First-principles data

Ca3MoO6 in P21/c was studied in r2SCAN+rVV10, where its unit cell volume (20 atoms) equals 253.0 Å³. PbHgSTe in P3m1 was studied in PBE, where its unit cell volume equals 143.6 Å³, its number of atoms in the cell equals 4 and its volume per atom equals 35.90 Å³. Co2Si in Pnma was studied in PBE, where its cell volume (Z = 4) equals 127.6 Å³ and its volume per atom equals 10.63 Å³. Within HSE06+D3(BJ), Y2S2Se in R-3m is found to have a unit-cell volume (hexagonal axes) of 377.0 Å³ and a number of formula units Z of 3. Pb2AlNbO6 in Fm-3m was studied in SevenNet-0+D3(BJ) (machine-learned potential), where its unit cell volume equals 491.3 Å³ and its number of atoms in the cell equals 40. Ni2AuGa in Fm-3m was studied in AM05, where its volume of the conventional unit cell equals 204.5 Å³ and its number of atoms in the cell equals 16. Within r2SCAN+U, Sr3CaCu2O6 in Cm is found to have a unit-cell volume of 335.8 Å³, a number of formula units Z of 2 and a volume per atom of 13.99 Å³. Within r2SCAN+U, KFeMo2O8 in P-3m1 is found to have a unit cell volume (Z = 1) of 198.2 Å³. PtPd5GeSi2 in Amm2 was studied in r2SCAN, where its cell volume V equals 263.6 Å³ and its number of atoms in the cell equals 18. Within HSE06, layered perovskite potassium tetrafluoronickelate(II) (remark: not the ground state) is found to have a conventional cell volume of 214.3 Å³, a number of atoms in the cell of 14 and a volume per atom of 15.30 Å³. TiMn2B4 in Immm was studied in r2SCAN, where its volume of the unit cell equals 119.0 Å³ and its number of atoms in the cell equals 14. Within r2SCAN, ZrTi5N5 in Cm is found to have a conventional cell volume (22 atoms) of 238.3 Å³. Within r2SCAN, La2PdAs in Cmcm is found to have a cell volume of 449.1 Å³ and a number of atoms in the cell of 16. Within r2SCAN+U+rVV10, Fe3OCl6 in P-1 is found to have a conventional cell volume of 207.3 Å³, a number of atoms in the cell of 10 and a volume per atom of 20.73 Å³. Within PBEsol, Na3Sr2CaSb2Bi in Amm2 is found to have a conventional cell volume of 548.7 Å³, a number of formula units Z of 2 and a volume per atom of 30.49 Å³. Within r2SCAN, AuZn5Ga2 in Cm is found to have a unit cell volume of 267.8 Å³ and a number of formula units Z of 2.